First-principles data

Compound, Symmetry, Method, Result
SrV₄O₁₀, "C2/m, No. 12", r2SCAN+U, unit cell volume (Z = 2) 467.7 Å³
Ga₆Te₄SeS, "Cm, No. 8", r2SCAN+D3(BJ), unit cell volume (24 atoms) 684.6 Å³
NiAl, "Pmmn, No. 59", SCAN+rVV10, unit cell volume 48.04 Å³; number of atoms in the cell 4
Cu2HfGe, P63/mmc, r2SCAN, unit cell volume 119.0 Å³; number of atoms in the cell 8
MoZn₃, "Pm-3m, No. 221", r2SCAN, unit cell volume (4 atoms) 55.96 Å³
LiSrAlN₂, "P2/m, No. 10", HSEsol, unit cell volume 122.8 Å³; number of formula units Z 2
Co2NiPd8, C2/m, r2SCAN, unit cell volume 310.0 Å³; number of atoms in the cell 22
BeAlSiO4(OH), P21/c, optB86b-vdW, unit cell volume (Z = 4) 316.4 Å³
Ba2CoGa3O8, P21, PBE+U, unit cell volume 455.8 Å³; number of atoms in the cell 28; volume per atom 16.28 Å³
Sr₃Fe₂O₄F₂, "I4/mmm, No. 139", r2SCAN+rVV10, unit cell volume (22 atoms) 302.5 Å³
ZrTiBSe, "R3m, No. 160", AM05, unit cell volume (hexagonal axes) 184.8 Å³; number of atoms in the cell 12; volume per atom 15.40 Å³
C₄H₉NO₃, "P2₁2₁2₁, No. 19", r2SCAN+rVV10, unit cell volume 537.2 Å³; number of formula units Z 4; volume per atom 7.900 Å³
La2Pt3As, Fmmm, r2SCAN, unit cell volume 1094 Å³; number of formula units Z 8
AlGaPSb, "Cc, No. 9", HSE06, unit cell volume 390.0 Å³; number of formula units Z 4; volume per atom 24.37 Å³
Sc₈Te, "P-62m, No. 189", r2SCAN, unit cell volume (9 atoms) 220.1 Å³
Zr₃B₃N, "R3m, No. 160", r2SCAN, unit cell volume (hexagonal axes) 496.0 Å³; number of formula units Z 6
Y₂TaNbO₈, "C222, No. 21", PBE, unit cell volume 359.2 Å³; number of formula units Z 2
In₂Ga₃N₅, "R3m, No. 160", PW91, unit cell volume (hexagonal axes) 409.6 Å³; number of formula units Z 3
ordered Cd₀.₅Zn₀.₅O, "P3m1, No. 156", revPBE, unit cell volume 180.0 Å³; number of atoms in the cell 12; volume per atom 15.00 Å³
RbCdSbCl₆, "P312, No. 149", PET-OMat-S (machine-learned potential), unit cell volume 309.3 Å³; number of atoms in the cell 9
HfP₄O₁₂, "Pbcn, No. 60", r2SCAN, unit cell volume 967.6 Å³; number of formula units Z 4
Zr₃N₂, "R-3m, No. 166", PET-OMat-S (machine-learned potential), "unit cell volume (hexagonal axes, 15 atoms) 219.3 Å³"
Pb₁₅TiO₁₇, "I4mm, No. 107", r2SCAN, unit cell volume (66 atoms) 1309 Å³; volume per atom 19.84 Å³
TiNbIr₆, "P4/mmm, No. 123", r2SCAN+SOC, unit cell volume (Z = 1) 116.4 Å³; volume per atom 14.55 Å³
CrIrO₄, "Cmmm, No. 65", r2SCAN, unit cell volume 121.6 Å³; number of atoms in the cell 12; volume per atom 10.13 Å³
Heusler Rh2CuSn, Fm-3m, PBEsol, unit cell volume (Z = 4) 230.1 Å³; volume per atom 14.38 Å³
Sc₄Rh₃Ga, "P4/mmm, No. 123", r2SCAN, unit cell volume 136.7 Å³; number of formula units Z 1
HfMoO₄(SeO₃), "P1, No. 1", r2SCAN+D4, unit cell volume 162.4 Å³; number of atoms in the cell 10; volume per atom 16.24 Å³
c-Si, -, LDA, unit cell volume (8 atoms) 158.6 Å³; volume per atom 19.82 Å³
Ti₂Ru₃Ga, "P4/mmm, No. 123", r2SCAN, unit cell volume 84.55 Å³; number of formula units Z 1
Ag2Cu3Zn, P4/mmm, PBEsol, unit cell volume (6 atoms) 80.85 Å³
NaCuF₄, "Cmc2₁, No. 36", r2SCAN+rVV10, unit cell volume (24 atoms) 289.2 Å³